monoclinic Ru2Am5O12 (space group C2/m) by r²SCAN => unit cell volume (Z = 2) 525.5 Å³